{"formula": "Mo2RhPt6", "sg": "C2/m", "xc": "r2SCAN", "450 nm reflectance [%]": 70, "550 nm reflectance [%]": 71, "633 nm reflectance [%]": 71, "650 nm reflectance [%]": 71}
{"formula": "Sc6AlAs2", "sg": "P-62m", "xc": "r2SCAN", "450 nm reflectance [%]": 34, "550 nm reflectance [%]": 42, "633 nm reflectance [%]": 52, "650 nm reflectance [%]": 52}
{"formula": "Ba5Ga2Al3Pb", "sg": "P-6m2", "xc": "r2SCAN", "450 nm reflectance [%]": 47, "550 nm reflectance [%]": 51, "633 nm reflectance [%]": 52, "650 nm reflectance [%]": 53}
{"formula": "Ru2TiSi", "sg": "P4/mmm", "xc": "r2SCAN", "450 nm reflectance [%]": 54, "550 nm reflectance [%]": 52, "633 nm reflectance [%]": 51, "650 nm reflectance [%]": 51}